{"compound": "TaCoSi", "space_group": "Pnma", "system": "(001) surface, ending in Co over Si", "method": "DFT-r2SCAN", "work function Φ [eV]": 4.5}
{"compound": "Sc₃MoO₇", "space_group": "C222₁", "method": "r²SCAN+U shifted to the HSE06 gap", "computed energy difference ΔE (absorption onset minus band gap) [eV]": 0.59, "E_onset (direct absorption, α = 10/μm) [eV]": 3.53, "linear absorption coefficient (direct transitions, 589 nm) [per μm]": 0.76, "ideal solar cell efficiency for a 0.5 μm thick absorber with direct absorption only [%]": 12.2}
{"compound": "MgFeO₂", "space_group": "P4/mmm", "method": "PBEsol+DMFT", "computed band gap [eV]": 3.5}
{"compound": "Hf5Se4", "space_group": "I4/m", "method": "DFT-r2SCAN", "modulus of elasticity in shear [GPa]": 51.0, "Young's modulus [GPa]": 130, "Poisson's ratio ν": 0.27, "mass density [g/cm^3]": 10.5, "incompressibility K [GPa]": 93.7, "universal elastic anisotropy (AU)": 0.48}
{"compound": "chalcopyrite CdSnAs₂", "system": "Li-on-Sn substitution, 1 out of 8", "method": "DFT-r2SCAN", "length of lattice vector a [angstrom]": 6.102, "unit cell dimension c [angstrom]": 12.02, "average bond length at the dopant site (4 nearest neighbors) [angstrom]": 2.515, "change in average atomic volume [%]": -1.483}
{"compound": "CuGeO₃", "space_group": "R3̄", "system": "(112̄0) face, O-terminated, with O and Ge beneath", "method": "DFT-r2SCAN", "outward relaxation of surface O atoms relative to the slab center [angstrom]": 0.06}
{"compound": "Ba₄NpS₆", "space_group": "R3̄c", "method": "r²SCAN+rVV10", "E_f [eV atom⁻¹]": -2.3}
{"compound": "LaPt3Au2", "space_group": "P6/mmm", "method": "DFT-r2SCAN", "interband contribution to ε2 at 3 eV": 11, "interband contribution to ε2 at 5 eV": 6.3}